First-principles data

Task: estimate the r²SCAN result for LiIrB [Fddd].
Answer: magnetic moment 0.00 μB per formula unit

Q: What does GGA-PBE give for tetragonal K2PdCl6 [P4/mnc]?
A: The magnetic moment is 0.00 μB per formula unit.

Task: estimate the r²SCAN result for trigonal Ba3NpTi2O9 [P-3m1].
Answer: magnetic moment 0.00 μB per formula unit

Task: estimate the TM result for tetragonal MoWFe4Pt6 [I4/mmm] (remark: another spin order may be lower).
Answer: magnetic moment 13.63 μB per formula unit

Task: estimate the r2SCAN+rVV10 result for rhombohedral Y4BSe3 [R-3m] (remark: the magnetic order is undecided).
Answer: magnetic moment 0.47 μB per formula unit

Task: estimate the r²SCAN result for tetragonal Ti3Fe2Cu [P4/mmm].
Answer: magnetic moment 0.17 μB per formula unit

Task: estimate the r2SCAN+rVV10 result for Li2B [R3m].
Answer: magnetic moment 0.00 μB per formula unit

Task: estimate the GGA-PBE result for tetragonal VReRuGe [P4/nmm].
Answer: magnetic moment 0.00 μB per formula unit

Q: What does HSE give for monoclinic LiAgF4 [C2/c]?
A: The magnetic moment is 0.00 μB per formula unit.

Q: What does WC give for LaCrO3 [Pm-3m] (remark: not the ground state)?
A: The magnetic moment is 2.99 μB per formula unit.

Task: estimate the r²SCAN result for hexagonal CaPt2Si [P6222].
Answer: magnetic moment 0.00 μB per formula unit

Q: What does HSE give for tetragonal Co3Ni [I4/mmm]?
A: The magnetic moment is 6.53 μB per formula unit.

Task: estimate the r²SCAN result for triclinic CuTa3O8 [P-1].
Answer: magnetic moment 0.00 μB per formula unit

Q: What does GGA-PBEsol give for CoPtBr6 [R-3] (remark: another spin order may be lower)?
A: The magnetic moment is 3.00 μB per formula unit.

Q: What does HSE give for orthorhombic Ra2Ac2O5 [Cmce]?
A: The magnetic moment is 0.00 μB per formula unit.

Task: estimate the HSE result for orthorhombic Mg2C3 [Pnnm].
Answer: magnetic moment 0.00 μB per formula unit

Task: estimate the r2SCAN+rVV10 result for Pb2SiSe4 [P21/c].
Answer: magnetic moment 0.00 μB per formula unit

Q: What does GGA-PBEsol give for orthorhombic TiV2NbO8 [Pmmm] (remark: another spin order may be lower)?
A: The magnetic moment is 2.79 μB per formula unit.

Q: What does r2SCANh give for Ca3Sn2O7 [Cmc21]?
A: The magnetic moment is 0.00 μB per formula unit.

Task: estimate the GGA-PBE result for CsNiBr3 [P63/mmc].
Answer: magnetic moment 0.00 μB per formula unit

Task: estimate the r²SCAN result for hexagonal WBe3B2 [P6/mmm].
Answer: magnetic moment 0.00 μB per formula unit

Q: What does r²SCAN give for Li2Cu2ZrSe4 [I-42m]?
A: The magnetic moment is 0.00 μB per formula unit.

Q: What does GGA-PBE give for LiLa2RuO6 [P21/c] (remark: other calculations of this phase find no net moment)?
A: The magnetic moment is 3.0 μB per formula unit.

Task: estimate the GGA-PBE result for MnSbO3 [C2/c].
Answer: magnetic moment 4.0 μB per formula unit

Task: estimate the r²SCAN result for Rb2VOF4 [P4mm] (remark: the magnetic order is undecided).
Answer: magnetic moment 1.00 μB per formula unit

Task: estimate the r²SCAN result for perovskite MnTiO3 (remark: not the ground state).
Answer: magnetic moment 5.0 μB per formula unit

Task: estimate the r²SCAN result for tetragonal FeS [I-4m2].
Answer: magnetic moment 0.00 μB per formula unit

Task: estimate the GGA-PBEsol result for cubic BaFeO3 [Pm-3m].
Answer: magnetic moment 3.52 μB per formula unit

Task: estimate the r²SCAN result for hexagonal HfFeGe [P-62m].
Answer: magnetic moment 0.00 μB per formula unit

Task: estimate the r2SCAN+rVV10 result for orthorhombic Bi2O2(BO3) [Cmc21].
Answer: magnetic moment 0.00 μB per formula unit

Q: What does r²SCAN give for hexagonal Ta4SiC3 [P63/mmc]?
A: The magnetic moment is 0.00 μB per formula unit.

Q: What does r2SCAN+rVV10 give for rhombohedral CaCdS2 [R-3m]?
A: The magnetic moment is 0.00 μB per formula unit.